Sc2TeO6 (No. 150); r²SCAN; high-frequency dielectric constant ε∞ (r2SCAN): 4.06
Ba3WO6 (No. 225); r²SCAN; high-frequency dielectric constant ε∞ (r2SCAN): 4.18